Computed values

compound; symmetry; case; functional; remark; result
rhombohedral Y2SiCl2; R-3m; -; r2SCAN+rVV10 shifted to the HSE06 gap; -; "calculated onset above band gap 0.53 eV; onset of direct absorption at 10 per μm 0.88 eV; efficiency of an ideal solar cell 0.5 μm thick by direct absorption 4.7 %"
(010) paraelectric Sn2P2S6 surface; -; terminated by S over S; r²SCAN; -; surface energy 0.12 J/m²
trigonal RhPtSb2; P-3m1; -; r²SCAN; -; "plasma energy 6.3 eV; root mean square Fermi speed 0.83 ×10⁶ m/s; coupling weighted logarithmic mean phonon energy 9.4 meV; coupling weighted root mean square phonon energy 12 meV; lambda times mean square phonon energy 100 meV²; phonon energy below which half of lambda lies 8.0 meV"
CoCrF5; Immm; -; r2SCAN+U; -; "mean spins with what they induce (Co) 3 μB; mean spins with what they induce (Cr) 3 μB"
tetragonal Zn2SiO4; I-42d; electron transport; r2SCAN with spin–orbit coupling; -; "highest power factor over relaxation time (300 K) 2.5 ×10¹⁰ W/(m K² s); highest power factor over relaxation time (600 K) 6.9 ×10¹⁰ W/(m K² s); highest power factor over relaxation time (900 K) 12 ×10¹⁰ W/(m K² s)"
triclinic Nb4Rh5Ir; P-1; -; r²SCAN; -; resistivity times mean free path along worst axis 16.6 ×10⁻¹⁶ Ω m²
tetragonal ZrPd5Ga; P4/mmm; -; DFT-LDA; -; volume 15.4 Å³ per atom
W2ZrS5Te; P3m1; -; GFN1-xTB (tight binding); doubtful: it relaxed to a cell whose proportions differ from the given one's by over 8%; calculated smallest direct gap 0.499 eV